DFT results

Sc$_6$Mn$_2$Sn (space group Immm) was studied in r2SCAN, where its unit cell volume equals 786.2 Å³ and its number of atoms in the cell equals 36. ScCu$_4$Be (space group P6$_3$mc) was studied in r2SCAN, where its unit cell volume equals 149.9 Å³ and its number of atoms in the cell equals 12. HfTa$_3$B$_4$ (space group Pm) was studied in r2SCAN, where its unit cell volume (8 atoms) equals 92.64 Å³. TaWMo$_2$ (space group Fm$\bar{3}$m) was studied in EAM (force field), where its unit cell volume (Z = 4) equals 260.3 Å³. Cu$_4$WO$_5$ (space group I4) was studied in r2SCAN+U+rVV10, where its unit cell volume (20 atoms) equals 257.8 Å³. Within rVV10, PtSnNb$_2$S$_8$ (space group Pm) is found to have a unit cell volume (12 atoms) of 251.3 Å³ and a volume per atom of 20.94 Å³. Within optB88-vdW, Y$_3$Ge$_2$ (space group R$\bar{3}$m) is found to have a unit cell volume (hexagonal axes) of 434.7 Å³ and a number of atoms in the cell of 15. ZrTa$_2$W$_8$ (space group C2/m) was studied in HSE06, where its unit cell volume equals 364.3 Å³ and its number of atoms in the cell equals 22.